Formula, Space group, System, Functional, Remark, Result
GaAlP2O8, C2, -, PET-OMat-S (machine-learned potential), -, lowest zone-center optical phonon frequency (negative if imaginary) 53.28 cm⁻¹
AlCo2Ge, Fm-3m, -, DFT-r2SCAN, -, maximum local moment m_max 0.80 μB; saturation magnetisation μ_0M_s 0.34 T; magnitude of the spin polarisation P at the Fermi energy 43 %; energy gain of the FM state over the most stable alternative spin configuration 54 meV per magnetic atom
Fe3CrZr4, P4/mmm, -, DFT-PBEsol, -, calculated bandgap energy 0.00 eV
Ga5N3As2, R3m, at 7.5 gigapascals, r2SCAN+D4, -, atomic volume 14.4 A^3/atom
Zn5Se4S, I-4, "temperature: 900, carriers: holes, doping: 19", DFT-r2SCAN, -, second-best-axis μp at 900 K computed with AMSET 7 cm²/Vs; ratio of POP to total scattering rate for holes in the pristine crystal at T = 900 K 95 %; inverse hole lifetime due to polar phonons in the impurity-free crystal at 900 K 254.2 per ps; AMSET-calculated mobility at 900 K for a hole concentration of 10¹⁹ cm⁻³ 7 cm²/Vs; electrical conductivity σ computed with AMSET for 10¹⁹ cm⁻³ hole doping at 900 K 11 S/cm; AMSET best-axis power factor S²σ at optimal hole doping at 900 K 15.9 μW/(cm K²)
ZnSr2AsN, P21/m, -, DFT-r2SCAN, -, G 35.5 GPa; modulus of elasticity 88.0 GPa; lateral contraction ratio ν 0.24; crystal density 4.84 g/cm³; bulk modulus (K) 55.4 GPa; A^U 0.26
"non-crystalline silicon-nitrogen-hydrogen (51 at.% Si, 18 at.% N and 31 at.% H, ρ = 1.991 g/cm³)", -, -, r2SCAN+rVV10, a learned potential made the glass, modulus of elasticity 73.800 GPa; avg. bond length 2.082 Å; formation energy E_f -0.207 eV per atom; pressure P -0.531 GPa
HfYONS(11-20) slab, P3m1, -, DFT-r2SCAN, perhaps lowered by a distortion, specific surface energy 1.19 J m-2
HoNaP2O7, P21/c, -, DFT-r2SCAN, -, valence-band separation Ev1 − Ev2 0.00 eV
HfAg2F6, P-62m, conduction-band electrons, r2SCAN+SOC, -, thermopower at room temperature for a doping level of 1e+18 cm⁻³ -417 μV/K; thermopower at room temperature for a doping level of 1e+19 cm⁻³ -225 μV/K; thermopower at room temperature for a doping level of 1e+20 cm⁻³ -75 μV/K
scheelite NbLuO4, I41/a, -, BEEF-vdW, -, atomic volume 12.4 A^3/atom
tetragonal scheelite VBiO4, -, "neutral point defect Vac_O, O-rich conditions", DFT-r2SCAN, -, energy of formation with atoms fixed at their unrelaxed positions 4.89 eV
Ti2Al5NaO12, Pbam, -, DFT-r2SCAN, -, K/G 1.76; longitudinal sound velocity 9.17 km/s; transverse speed of sound 5.21 km/s; Debye velocity 5.79 km/s; characteristic Debye temperature Θ 796 K; κ_min 2.3 W/(m K)
AlPO4, P21, -, DFT-r2SCAN, -, electron Fröhlich coupling constant 2.13; polaronic binding energy of a conduction electron 192 meV; polaron mass for electrons 0.86 mₑ; Frohlich coupling strength for holes 6.17; average LO phonon energy 88 meV
CdSb2F8, C2/m, -, r2SCAN+rVV10, -, nearest-neighbour bond length d(Sb–F) 1.97 Å; nearest-neighbour bond length d(Cd–F) 2.21 Å
KTlO2, R-3m, -, DFT-r2SCAN, without LO-TO splitting, highest-frequency Γ mode without LO–TO splitting 430 cm⁻¹